## NiCo3O8 (R-3m, No. 166)
r2SCAN+U+rVV10 results
mean Bader atomic volume of nickel: 6.7 Å^3
mean Bader atomic volume of cobalt: 6.7 Å^3
mean Bader atomic volume of oxygen: 11.5 Å^3

## lanthanum monoxide (I-43m, No. 217)
r2SCAN+rVV10 results
mean Bader atomic volume of lanthanum: 35.3 Å^3
mean Bader atomic volume of oxygen: 16.3 Å^3

## Ca2Pt4InGe3 (P-4m2, No. 115)
DFT (r2SCAN) results
mean Bader atomic volume of calcium: 13.7 Å^3
mean Bader atomic volume of platinum: 24.8 Å^3
mean Bader atomic volume of indium: 17.9 Å^3
mean Bader atomic volume of germanium: 16.7 Å^3

## K4PH (C2/c, No. 15)
r2SCAN+rVV10 results
mean Bader atomic volume of potassium: 28.8 Å^3
mean Bader atomic volume of phosphorus: 65.8 Å^3
mean Bader atomic volume of hydrogen: 26.8 Å^3

## Rb2NaNpSe4 (P2/m, No. 10)
r2SCAN+rVV10 results
mean Bader atomic volume of rubidium: 28.8 Å^3
mean Bader atomic volume of sodium: 9.6 Å^3
mean Bader atomic volume of neptunium: 20.1 Å^3
mean Bader atomic volume of selenium: 39.5 Å^3

## Hf2Ni3P3 (Pnma)
DFT (r2SCAN) results
mean Bader atomic volume of hafnium: 12.7 Å^3
mean Bader atomic volume of nickel: 11.0 Å^3
mean Bader atomic volume of phosphorus: 16.9 Å^3

## orthorhombic yttrium molybdate (Pbcn, No. 60)
DFT (r2SCAN) results
mean Bader atomic volume of yttrium: 12.8 Å^3
mean Bader atomic volume of molybdenum: 11.5 Å^3
mean Bader atomic volume of oxygen: 19.7 Å^3

## TiPd5Pt6 (Immm, No. 71)
DFT (r2SCAN) results
mean Bader atomic volume of titanium: 8.7 Å^3
mean Bader atomic volume of palladium: 14.2 Å^3
mean Bader atomic volume of platinum: 16.7 Å^3

## Sr2AgZn3Sn4 (P-4m2)
DFT (r2SCAN) results
mean Bader atomic volume of strontium: 20.7 Å^3
mean Bader atomic volume of silver: 23.7 Å^3
mean Bader atomic volume of zinc: 19.8 Å^3
mean Bader atomic volume of tin: 30.3 Å^3

## Pa2Os3Si (R-3m, No. 166)
DFT (r2SCAN) results
mean Bader atomic volume of protactinium: 18.4 Å^3
mean Bader atomic volume of osmium: 18.6 Å^3
mean Bader atomic volume of silicon: 11.5 Å^3

## ScMgAu4Al2 (R-3m, No. 166)
DFT (r2SCAN) results
mean Bader atomic volume of scandium: 10.3 Å^3
mean Bader atomic volume of magnesium: 5.3 Å^3
mean Bader atomic volume of gold: 25.8 Å^3
mean Bader atomic volume of aluminum: 9.2 Å^3

## Na2HgPtI6 (P1)
r2SCAN+rVV10 results
mean Bader atomic volume of sodium: 10.4 Å^3
mean Bader atomic volume of mercury: 26.3 Å^3
mean Bader atomic volume of platinum: 23.0 Å^3
mean Bader atomic volume of iodine: 47.9 Å^3